Ca4RhP [P4/mmm]; DFT (r2SCAN); resistivity–mean free path product along the worst axis: 33.0 ×10⁻¹⁶ Ω m²; transport spin polarisation: 4 %
CoRh2O4 [Fd-3m]; hybrid DFT (HSE06); magnetic moment per atom: 0.00 μ_B/atom
cubic AuZn (110)/cubic Cu3TaSe4 (110) junction; r2SCAN+rVV10 (remark: this method failed a lab check: work of separation); work of separation: 1.05 J/m^2
BaSr6Zn2 [C2/m]; DFT (r2SCAN); crystal binding energy relative to isolated atoms: 1.79 eV per atom; crystal density: 3.27 g cm⁻³